Computed values

Calculations on tetragonal CoPtSn4 (space group P4/mmm, tetragonal) with DFT (r2SCAN) (remark: metallic, and in good metals electrons carry most of the heat) yield a Pugh's ratio B/G of 2.70, a longitudinal wave velocity of 4.06 km s⁻¹, a v_t of 2.02 km s⁻¹, an average sound speed v_avg of 2.27 km s⁻¹, a Debye temp. of 245 K and an amorphous limit of the lattice thermal conductivity of 0.59 W m⁻¹ K⁻¹.
With r2SCAN+rVV10, we obtain for triclinic Re2Se3S (space group P-1, triclinic) an exfoliation energy of 21.2 meV/Å², an exfoliation energy of 68 meV per atom and a monolayer ionization energy of 5.58 eV.
Calculations on a neutral Ba vacancy (9-fold site) in orthorhombic Ba2MgP2 (space group Cmc2_1, orthorhombic) (cell size N_atoms = 30) with DFT-PBEsol (remark: doubtful: the moment doesn't fit the electron count, so bands are partly filled on this k-mesh) yield a total spin moment m_s of the cell of 0.575 μB and a largest on-site spin moment of 0.128 μB.
With DFT (r2SCAN), we obtain for FeCoB (space group Pnma) a bulk modulus B of 245 GPa.
Calculations on monoclinic Fe6Zn2Ga (space group C2/m, monoclinic) with DFT (r2SCAN) yield a product of resistivity and electron mean free path along the least favourable axis of 13.5 ×10⁻¹⁶ Ω m² and a spin polarization of the current of 73 %.
Calculations on the (11-20) surface of rhombohedral Bi2Sb2Te3 (space group R-3m, rhombohedral) (d_slab = 4.4 Å) with DFT (r2SCAN) yield a specific surface energy of 0.27 J/m².
Calculations on monoclinic InAl2C (space group C2/m, monoclinic) with vdW-DF2 yield an average DOS within approximately ±0.4 eV of the Fermi level of 0.137 states/eV per atom.
With hybrid DFT (HSE06), we obtain for K2ScInO4 (space group P-6m2) an a of 3.264 Å, a c lattice constant of 24.54 Å, a calculated density of 4.430 g cm⁻³, a mean nearest-neighbour distance of 2.318 Å, a min. K–1NN distance of 2.704 Å and a maximum first-shell bond length around potassium of 2.731 Å.